Calculated properties

formula, symmetry, system, method, result
Hf2PtSe4TeS, Cm, -, rev-vdW-DF2, highest zone-centre vibration of the computed cell 310.3 cm⁻¹
ordered Ba0.5Sr0.5CuSi2, "Amm2, orthorhombic", periodic 1/1 multilayer, MACE-MPA-0 (machine-learned potential), highest zone-centre vibration of the computed cell 339.3 cm⁻¹
HgPbS2, "C2/m, monoclinic", -, rVV10, highest zone-centre vibration of the computed cell 225.8 cm⁻¹
Cd4SbAsI2, I-4, -, HSE06, highest zone-centre vibration of the computed cell 231.6 cm⁻¹; energy of mixing from Cd2AsI and Cd2SbI in the I-42d structure 1.605 meV/atom